DFT-r2SCAN gives AlAu2CaGa (P4/nmm) an ω_p of 5.30 eV, a root-mean-square Fermi velocity of 7.64 ×10⁵ m/s, an interconnect figure of merit ρλ of 13.8 ×10⁻¹⁶ Ω m², a smallest principal plasma frequency of 2.68 eV, a maximum plasma energy ħω_p of 6.21 eV and a resistivity × MFP along the best axis of 10.1 ×10⁻¹⁶ Ω m².

DFT-r2SCAN gives Fe2IrNb (P4/mmm) an ω_p of 5.33 eV, a root-mean-square Fermi velocity of 4.82 ×10⁵ m/s, an interconnect figure of merit ρλ of 8.93 ×10⁻¹⁶ Ω m², a smallest principal plasma frequency of 5.28 eV, a maximum plasma energy ħω_p of 5.43 eV and a resistivity × MFP along the best axis of 8.34 ×10⁻¹⁶ Ω m².

DFT-r2SCAN gives Mg2HfCo9 (R-3m) an ω_p of 4.05 eV, a root-mean-square Fermi velocity of 2.97 ×10⁵ m/s, an interconnect figure of merit ρλ of 11.5 ×10⁻¹⁶ Ω m², a smallest principal plasma frequency of 3.88 eV, a maximum plasma energy ħω_p of 4.13 eV and a resistivity × MFP along the best axis of 10.9 ×10⁻¹⁶ Ω m².

DFT-r2SCAN gives ordered Zr0.5Ti1.5InN (P3m1) an ω_p of 2.97 eV, a root-mean-square Fermi velocity of 3.37 ×10⁵ m/s, an interconnect figure of merit ρλ of 21.4 ×10⁻¹⁶ Ω m², a smallest principal plasma frequency of 2.21 eV, a maximum plasma energy ħω_p of 3.29 eV and a resistivity × MFP along the best axis of 17.5 ×10⁻¹⁶ Ω m².

DFT-r2SCAN gives La3Cu2Zn (Cmmm) an ω_p of 4.30 eV, a root-mean-square Fermi velocity of 4.79 ×10⁵ m/s, an interconnect figure of merit ρλ of 13.8 ×10⁻¹⁶ Ω m², a smallest principal plasma frequency of 4.14 eV, a maximum plasma energy ħω_p of 4.42 eV and a resistivity × MFP along the best axis of 12.8 ×10⁻¹⁶ Ω m².

DFT-r2SCAN gives FeRuIrGe (F-43m) an ω_p of 4.14 eV, a root-mean-square Fermi velocity of 4.06 ×10⁵ m/s, an interconnect figure of merit ρλ of 16.9 ×10⁻¹⁶ Ω m² and a degree of spin polarization of the current of 70 %.

r²SCAN+rVV10 predicts that CsSbTe3Zn (Cmcm) has an ω_p of 0.58 eV, a root-mean-square Fermi velocity of 4.31 ×10⁵ m/s, an interconnect figure of merit ρλ of 716 ×10⁻¹⁶ Ω m², a smallest principal plasma frequency of 0.15 eV, a maximum plasma energy ħω_p of 0.95 eV and a resistivity × MFP along the best axis of 284 ×10⁻¹⁶ Ω m².

DFT-r2SCAN predicts that MgRh3Sc2 (P-3m1) has an ω_p of 4.99 eV, a root-mean-square Fermi velocity of 7.65 ×10⁵ m/s, an interconnect figure of merit ρλ of 15.7 ×10⁻¹⁶ Ω m², a smallest principal plasma frequency of 4.92 eV, a maximum plasma energy ħω_p of 5.02 eV and a resistivity × MFP along the best axis of 15.5 ×10⁻¹⁶ Ω m².

DFT-r2SCAN gives Ca2Rh2Al3 (C2/m) an ω_p of 3.91 eV, a root-mean-square Fermi velocity of 5.32 ×10⁵ m/s, an interconnect figure of merit ρλ of 18.0 ×10⁻¹⁶ Ω m², a smallest principal plasma frequency of 2.89 eV, a maximum plasma energy ħω_p of 4.90 eV and a resistivity × MFP along the best axis of 12.6 ×10⁻¹⁶ Ω m².

DFT-r2SCAN gives Ca3YPd4 (P4/mmm) an ω_p of 4.81 eV, a root-mean-square Fermi velocity of 7.78 ×10⁵ m/s, an interconnect figure of merit ρλ of 17.6 ×10⁻¹⁶ Ω m², a smallest principal plasma frequency of 4.50 eV, a maximum plasma energy ħω_p of 4.95 eV and a resistivity × MFP along the best axis of 16.0 ×10⁻¹⁶ Ω m².

DFT-r2SCAN predicts that Co2NiP (I-4) has an ω_p of 1.90 eV, a root-mean-square Fermi velocity of 1.79 ×10⁵ m/s, an interconnect figure of merit ρλ of 28.0 ×10⁻¹⁶ Ω m², a smallest principal plasma frequency of 1.53 eV, a maximum plasma energy ħω_p of 2.48 eV and a resistivity × MFP along the best axis of 17.4 ×10⁻¹⁶ Ω m².

DFT-r2SCAN gives AlAu2Pd4 (P1) an ω_p of 4.55 eV, a root-mean-square Fermi velocity of 6.05 ×10⁵ m/s, an interconnect figure of merit ρλ of 15.3 ×10⁻¹⁶ Ω m², a smallest principal plasma frequency of 4.15 eV, a maximum plasma energy ħω_p of 4.80 eV and a resistivity × MFP along the best axis of 13.9 ×10⁻¹⁶ Ω m².

DFT-r2SCAN gives AlMg2Zn3 (R-3m) an ω_p of 6.74 eV, a root-mean-square Fermi velocity of 9.49 ×10⁵ m/s, an interconnect figure of merit ρλ of 11.0 ×10⁻¹⁶ Ω m², a smallest principal plasma frequency of 6.63 eV, a maximum plasma energy ħω_p of 6.79 eV and a resistivity × MFP along the best axis of 11.0 ×10⁻¹⁶ Ω m².

DFT-r2SCAN gives BaFPRh (P4/nmm) an ω_p of 3.30 eV, a root-mean-square Fermi velocity of 5.20 ×10⁵ m/s, an interconnect figure of merit ρλ of 24.1 ×10⁻¹⁶ Ω m², a smallest principal plasma frequency of 0.11 eV, a maximum plasma energy ħω_p of 4.04 eV and a resistivity × MFP along the best axis of 16.1 ×10⁻¹⁶ Ω m².

r²SCAN+rVV10 gives Te2Y3 (R-3m) an ω_p of 1.95 eV, a root-mean-square Fermi velocity of 2.86 ×10⁵ m/s, an interconnect figure of merit ρλ of 39.4 ×10⁻¹⁶ Ω m², a smallest principal plasma frequency of 1.79 eV, a maximum plasma energy ħω_p of 2.02 eV and a resistivity × MFP along the best axis of 35.3 ×10⁻¹⁶ Ω m².

DFT-r2SCAN gives ErCr4Al8 (I4/mmm) an ω_p of 2.16 eV, a root-mean-square Fermi velocity of 3.22 ×10⁵ m/s, an interconnect figure of merit ρλ of 36.1 ×10⁻¹⁶ Ω m², a smallest principal plasma frequency of 1.56 eV, a maximum plasma energy ħω_p of 2.40 eV and a resistivity × MFP along the best axis of 29.8 ×10⁻¹⁶ Ω m².

DFT-r2SCAN predicts that MgRu4Si3 (P4/mmm) has an ω_p of 6.24 eV, a root-mean-square Fermi velocity of 6.69 ×10⁵ m/s, an interconnect figure of merit ρλ of 9.80 ×10⁻¹⁶ Ω m², a smallest principal plasma frequency of 5.95 eV, a maximum plasma energy ħω_p of 6.38 eV and a resistivity × MFP along the best axis of 9.48 ×10⁻¹⁶ Ω m².

DFT-r2SCAN gives Rh3Si2Sr3 (Pnma) an ω_p of 2.39 eV, a root-mean-square Fermi velocity of 3.06 ×10⁵ m/s, an interconnect figure of merit ρλ of 28.9 ×10⁻¹⁶ Ω m², a smallest principal plasma frequency of 1.45 eV, a maximum plasma energy ħω_p of 3.48 eV and a resistivity × MFP along the best axis of 14.7 ×10⁻¹⁶ Ω m².

r²SCAN+rVV10 predicts that Ba3Zn2Sb2As2 (C2/m) has an ω_p of 1.11 eV, a root-mean-square Fermi velocity of 4.29 ×10⁵ m/s, an interconnect figure of merit ρλ of 179 ×10⁻¹⁶ Ω m², a smallest principal plasma frequency of 0.22 eV, a maximum plasma energy ħω_p of 1.44 eV and a resistivity × MFP along the best axis of 113 ×10⁻¹⁶ Ω m².

DFT-r2SCAN gives Y3Mg3CuZnAl (P-6) an ω_p of 3.16 eV, a root-mean-square Fermi velocity of 3.82 ×10⁵ m/s, an interconnect figure of merit ρλ of 20.0 ×10⁻¹⁶ Ω m², a smallest principal plasma frequency of 1.77 eV, a maximum plasma energy ħω_p of 4.86 eV and a resistivity × MFP along the best axis of 8.56 ×10⁻¹⁶ Ω m².

DFT-r2SCAN gives VFe4Au (F-43m) an ω_p of 4.05 eV, a root-mean-square Fermi velocity of 3.44 ×10⁵ m/s, an interconnect figure of merit ρλ of 12.5 ×10⁻¹⁶ Ω m² and a degree of spin polarization of the current of 24 %.

DFT-r2SCAN predicts that Ce2RhIn8 (P4/mmm) has an ω_p of 3.39 eV, a root-mean-square Fermi velocity of 4.61 ×10⁵ m/s, an interconnect figure of merit ρλ of 22.0 ×10⁻¹⁶ Ω m², a smallest principal plasma frequency of 2.36 eV, a maximum plasma energy ħω_p of 3.80 eV and a resistivity × MFP along the best axis of 18.2 ×10⁻¹⁶ Ω m².

DFT-r2SCAN gives Ba3BiRh2O9 (P-3m1) an ω_p of 0.97 eV, a root-mean-square Fermi velocity of 1.60 ×10⁵ m/s, an interconnect figure of merit ρλ of 90.1 ×10⁻¹⁶ Ω m², a smallest principal plasma frequency of 0.66 eV, a maximum plasma energy ħω_p of 1.10 eV and a resistivity × MFP along the best axis of 74.9 ×10⁻¹⁶ Ω m².

DFT-r2SCAN predicts that Ca2Ge3Zn (Pmm2) has an ω_p of 4.15 eV, a root-mean-square Fermi velocity of 7.22 ×10⁵ m/s, an interconnect figure of merit ρλ of 22.1 ×10⁻¹⁶ Ω m², a smallest principal plasma frequency of 2.94 eV, a maximum plasma energy ħω_p of 5.45 eV and a resistivity × MFP along the best axis of 14.7 ×10⁻¹⁶ Ω m².